r2SCAN meta-GGA gives Ga₄Pt₂Sr (Pnma) a N_4d(EF) of Sr in states/(eV·Sr atom) of 0.37, a N_5d(EF) of Pt in states/(eV·Pt atom) of 0.22, a N_4s(EF) of Ga in states/(eV·Ga atom) of 0.068 and a N_4p(EF) of Ga in states/(eV·Ga atom) of 0.34.

r2SCAN meta-GGA gives Rh₃CaGe₆ (Cmcm) a N_3d(EF) of Ca in states/(eV·Ca atom) of 0.16, a N_4d(EF) of Rh in states/(eV·Rh atom) of 0.29, a N_4s(EF) of Ge in states/(eV·Ge atom) of 0.058 and a N_4p(EF) of Ge in states/(eV·Ge atom) of 0.28.

r2SCAN meta-GGA predicts that Al₂AgCr (P4/mmm) has a N_3d(EF) of Cr in states/(eV·Cr atom) of 0.45, a N_4d(EF) of Ag in states/(eV·Ag atom) of 0.037 and a N_3p(EF) of Al in states/(eV·Al atom) of 0.15.

r2SCAN meta-GGA predicts that Pt₃NiMn (Cmcm) has a N_3d(EF) of Mn in states/(eV·Mn atom) of 0.27, a N_3d(EF) of Ni in states/(eV·Ni atom) of 0.93 and a N_5d(EF) of Pt in states/(eV·Pt atom) of 0.54.

r2SCAN meta-GGA gives Al₃Zr₅ (I4/mcm) a N_4d(EF) of Zr in states/(eV·Zr atom) of 0.83 and a N_3p(EF) of Al in states/(eV·Al atom) of 0.17.

r2SCAN meta-GGA gives Sn₃Au₂Ba₃ (Cmcm) a N_5d(EF) of Ba in states/(eV·Ba atom) of 0.63, a N_5d(EF) of Au in states/(eV·Au atom) of 0.13, a N_5s(EF) of Sn in states/(eV·Sn atom) of 0.018 and a N_5p(EF) of Sn in states/(eV·Sn atom) of 1.06.

r2SCAN meta-GGA predicts that GaZnFeMn (I-4m2) has a N_3d(EF) of Mn in states/(eV·Mn atom) of 0.36, a N_3d(EF) of Fe in states/(eV·Fe atom) of 0.64, a N_3d(EF) of Zn in states/(eV·Zn atom) of 0.011, a N_4s(EF) of Ga in states/(eV·Ga atom) of 0.027 and a N_4p(EF) of Ga in states/(eV·Ga atom) of 0.23.

r2SCAN+rVV10 gives TaSe₅ (Cmcm) a N_5d(EF) of Ta in states/(eV·Ta atom) of 0.34 and a N_4p(EF) of Se in states/(eV·Se atom) of 0.20.